Simulation summary

r²SCAN+rVV10 with HSE06 band edges run on bcc W (110) on CuBr (110) (remark: this method failed a lab check: a barrier's change between two metals on one substrate) finished: electron barrier = 1.24 eV, hole barrier = 0.951 eV
r²SCAN+rVV10 with HSE06 band edges run on ThSe (100) on ScAlO3 (100) (remark: this method failed a lab check: a barrier's change between two metals on one substrate) finished: electron barrier = 1.75 eV, hole barrier = 4.79 eV